Simulation summary

Within HSE06 hybrid DFT, La2ScAlO6 (lanthanum scandium aluminum oxide) in C2/m, #12 is found to have a formation energy of -3.55 eV per atom.
Within HSE06 hybrid DFT, Rb3Pu(AsO4)2 in C2/m is found to have a calculated minimum vertical gap between the valence and conduction bands of 3.32 eV.
Within r2SCAN+rVV10, 1T-zirconium ditelluride in P-3m1, #164 is found to have a zirconium electric field gradient (Vzz) of -4.24 ×10²¹ V/m², an EFG asymmetry parameter η at the Zr site of 0.00, a size of the Zr NMR quadrupolar coupling CQ of 18.0 MHz, a highest NQR transition frequency for Zr of 5.41 MHz, a tellurium electric field gradient (Vzz) of -2.02 ×10²¹ V/m² and an EFG asymmetry parameter η at the Te site of 0.00.
Within r2SCAN+rVV10, LiTl3Cl6 (lithium thallium chloride) in P21/c, #14 is found to have a number of electrons in occupied 6s states per Tl atom of 1.6, an occupied Tl 6s band center relative to the valence band maximum of -3.22 eV, a number of electrons in occupied 6p states per Tl atom of 0.9, a number of electrons in occupied 3p states per Cl atom of 5.5 and an occupied Cl 3p band center relative to the valence band maximum of -1.69 eV.
ordered W0.25Mo0.75 in P2/m, #10 was studied in PBEsol + SOC, where its plasma energy ħω_p equals 8.0 eV, its rms Fermi velocity √⟨v_F²⟩ equals 0.84 ×10⁶ m/s, its DOS at EF summed over both spin channels equals 0.53 per eV per atom, its λ equals 0.38, its transport electron-phonon coupling constant equals 0.35 and its λtr-weighted median phonon energy equals 23 meV.
Within HSE06+D3, TlBiTeSe in R3m is found to have a volume per atom of 30.6 Å³/atom.
cobalt sulfarsenide in Pmn21, #31 (+1.2% shear strain between [010] and [001]) was studied in HSE06 hybrid DFT, where its calculated E_gap equals 0.80 eV. Measurements on unstrained CoAsS (cobaltite, Pca21) find a band gap of 0.75 eV (298 K).
Within HSE06 hybrid DFT, intermetallic Cu2Ni3Sn2 (0 1 0) in Cm, #8 (3.9 Å film) is found to have a calculated E_gap of 0.00 eV.
intermetallic ScHf3Ti2 in P-62m, #189 was studied in MACE-MPA-0 (machine-learned potential), where its lowest zone-center optical phonon frequency (negative if imaginary) equals 83.74 cm^-1.
Within r2SCAN meta-GGA, ordered SrTe0.25Se0.75 in Pmmm, #47 is found to have a low-frequency dielectric constant of 11.1.
vanadium(III) sulfide (1 0 -1) in P21/m, #11 (S termination above S and V, from the bulk band edges) was studied in r2SCAN meta-GGA, where its surface electron affinity (EA) equals 5.08 eV.
thulium formate in R3m, #160 was studied in r2SCAN meta-GGA, where its bulk-to-shear modulus ratio equals 2.41, its compressional wave velocity equals 6.00 km s⁻¹, its transverse sound velocity equals 3.10 km s⁻¹, its Debye velocity equals 3.47 km s⁻¹, its Debye temperature θD equals 495 K and its glass limit of κ_lat equals 1.6 W m⁻¹ K⁻¹.
Within DFT (PBEsol), Hf7TiN4 in Imm2 (remark: doubtful: the cell and its end members may not have kept one structure) is found to have a mixing energy relative to Ti2N and Hf2N in the P42/mnm structure of 16.85 meV per atom.
Within r2SCAN+D4, S_Cl (site 2 of 2) in rubidium chloride in R3m, #160 (1 in 14) is found to have a substitution energy E_sub of 3.40 eV.
Within r2SCAN+rVV10, I4/mmm WSi2(110) on P21/m PbTi3O7(001) is found to have a shortest nearest-neighbour distance across the interface of 1.70 angstrom and an interface dipole of -0.55 eV.
Al2WO6 (aluminum tungsten oxide) in P42/mnm, #136 was studied in HSE06 hybrid DFT, where its net magnetic moment μ equals 0.00 μB/atom.
Ba5In5Si in P-6m2 was studied in r2SCAN meta-GGA, where its volume per atom equals 35.4 Å³/atom.
Ba3Ti2S7 (barium titanium sulfide) in I4/mmm, #139 (at 2 GPa) was studied in HSE06 hybrid DFT, where its volume per atom equals 23.3 Å³/atom.
BaSrPbF6 (barium strontium lead fluoride) in Imm2, #44 was studied in MGGAC, where its hole eff. mass (directional harmonic avg.) equals 3.027 m_0.
Within r2SCAN meta-GGA, K3NaPt2O6 in C2/m is found to have an energy offset between the first and second valence bands of 0.26 eV.
intermetallic LaYNi4Sn2 in P-6m2, #187 was studied in r2SCAN meta-GGA, where its g(EF) equals 0.68 per eV per atom.
Within HSE06 hybrid DFT, Y2CoZnC (yttrium cobalt zinc carbide) in P4/mmm, #123 is found to have a lowest zone-center optical phonon frequency (negative if imaginary) of 64.37 cm^-1.
Within r2SCAN meta-GGA, TlGaF6 in R-3 is found to have a calculated E_gap of 3.62 eV.
Within r2SCAN+U ΔSCF, scaled to measurement, Rb3GdSc2O6 (rubidium gadolinium scandium oxide) in P63/mcm, #193 is found to have an estimated position of the lowest-energy 4f–5d absorption of trivalent cerium of 2.00 eV.
Within r2SCAN+U, NaMgMnCl6 in C2/c is found to have a formation energy of -1.73 eV per atom.
BiAl(BO3)2 (0 0 1) in C2, #5 (a half-occupied layer of Bi termination above O) was studied in r2SCAN meta-GGA, where its E_CBM − ESS (lowest unoccupied surface state) equals 1.07 eV and its direction-averaged surface stress (tensile positive) equals 0.2 N/m.
Within r2SCAN+U, Ba2NpVO6 (barium neptunium vanadium oxide) in C2/m, #12 is found to have a formation energy of -3.14 eV per atom.
Within r2SCAN meta-GGA, Ga8P7As in P3m1 is found to have a lowest zone-center optical phonon frequency (negative if imaginary) of 38.81 cm^-1, a direction-averaged lattice contribution to the thermal conductivity at 300 K of 57.52 W m⁻¹ K⁻¹, a κ_lat ⊥ c at 300 K of 65.97 W m⁻¹ K⁻¹, a c-axis lattice thermal conductivity at 300 K of 40.60 W m⁻¹ K⁻¹ and an average κL at 300 K (isotopically pure) of 60.57 W m⁻¹ K⁻¹.
double perovskite Eu2HoTaO6 was studied in r2SCAN meta-GGA, where its formation energy equals -3.46 eV per atom.
Within r2SCAN+rVV10, Nb3TeI4Cl3 in P3m1, #156 is found to have an in-plane (ab) electron effective mass of 3.6 m_0 and a conduction-band effective mass along c of 1.4 m_0.
Within r2SCAN meta-GGA, intermetallic HfCo2Ga3 in P6/mmm, #191 is found to have an imaginary dielectric function ε2 (interband only) at 3 eV of 13 and an imaginary dielectric function ε2 (interband only) at 5 eV of 13.
RbCoCl3 in P63/mmc was studied in r2SCAN+U+rVV10, where its volume per atom equals 24.7 Å³/atom.